Computed values

Task: estimate the r²SCAN+rVV10 with HSE06 band edges result for HfPdSn(110) (F-43m) grown on CuInS2(110) (I-42d).
Answer: valence band step from the substrate to the film 0.663 eV and conduction band step from the substrate to the film 0.0556 eV

Q: What does r²SCAN+rVV10 with HSE06 band edges give for CsCl(110) (Pm-3m) grown on CsPbCl3(110) (Pm-3m)?
A: The valence band step from the substrate to the film is -2.01 eV and the conduction band step from the substrate to the film is 3.03 eV.

Task: estimate the r²SCAN+rVV10 with HSE06 band edges result for Sc2Se3(001) (Fddd) grown on BiOF(001) (P4/nmm).
Answer: valence band step from the substrate to the film 3.46 eV and conduction band step from the substrate to the film 0.504 eV

Task: estimate the r²SCAN+rVV10 with HSE06 band edges result for P-3m1 ZrS2(0001) on P42/mnm NiF2(100).
Answer: valence band step from the substrate to the film 2.19 eV and conduction band step from the substrate to the film -2.13 eV